First-principles data

According to vdW-DF-C09, NbInSn in Cmcm (on the lattice of ZrInSn) has a calculated electronic band gap of 0.00 eV.